First-principles data

Ga2AlNAs2 (P3m1), same cell size and shape as In2AlNAs2 by DFT (PBEsol) → frequency of the lowest Γ-point optical mode (negative values denote imaginary frequencies) 51.81 cm^-1
MnAuZn6 (P4/mmm) by DFT (r2SCAN) → local magnetic moment on Mn 3.59 μB
LiAgPuS3 (P21/m) by r2SCAN shifted to the HSE06 gap → refractive index extrapolated to infinite wavelength 2.96, clamped-ion dielectric permittivity ε(∞) 8.75, 589 nm refractive index 2.73, long-wavelength birefringence 0.423, birefringence value (Δn) at λ = 589 nm 0.542, photon energy hν at the 1 per micron onset of direct absorption 1.29 eV
BaSrNiF6 (P-31c) by hybrid DFT (HSE06) → calculated E_gap 6.50 eV
CuAuCl4 (C2/c) by r2SCAN+rVV10 → electron mass 16° off the [101] direction 4.0 m0, electron mass 15° off the [10−1] direction 5.6 m0, electron effective mass along b 9.4 m0
BaPdAlSi2 (I-4m2) by DFT (r2SCAN) → barium electric field gradient (Vzz) 0.72 ×10²¹ V/m², quadrupole asymmetry parameter for barium 0.00, modulus of the barium nuclear quadrupole coupling e²Qq/h 4.09 MHz, highest Ba NQR frequency 2.04 MHz, palladium electric field gradient (Vzz) -2.83 ×10²¹ V/m², quadrupole asymmetry parameter for palladium 0.00
Sc6MnAs2(10-10) surface (P-62m), d_slab = 6.2 Å by DFT (r2SCAN) → DOS within ~0.2 eV of EF 1.130 states/eV per atom
Ca2AsPO7 (Cm) by DFT (r2SCAN) → frequency of the strongest IR mode 1072 cm^-1, intensity of the strongest IR band 902 km/mol, IR intensity summed over all modes 7621 km/mol, largest ωLO among the polar modes 1139 cm^-1
Mg4Cu2In5 (P2/m) by DFT (r2SCAN) → Fermi-level DOS projected onto Cu 3d orbitals (per eV per Cu atom) 0.056, Fermi-level DOS projected onto In 5s orbitals (per eV per In atom) 0.10, Fermi-level DOS projected onto In 5p orbitals (per eV per In atom) 0.40
La3MgO (Pm-3m) by DFT (r2SCAN) → λep 0.44, proportion of the total e-ph coupling strength λ carried by the three lowest-lying branches 27 %, superconducting Tc 0.43 K, Tc (anisotropic) 0.48 K, superconducting transition temperature from the McMillan formula 0.49 K, critical temperature Tc estimated with the Allen–Dynes equation 0.50 K
SrPd3Au2 (P6/mmm) by DFT (r2SCAN) → atomic volume 19.7 Å³ per atom
FrCs3Br4 (Cmmm), -1.5% biaxial strain parallel to (010) by DFT (r2SCAN) → cell length a 10.25 angstrom, lattice constant b 14.77 angstrom, unit-cell edge length c 5.124 angstrom, mass per unit volume 4.032 g/cm³, ⟨dNN⟩ 3.615 angstrom, distance from francium to the closest atom in its first coordination shell 3.655 angstrom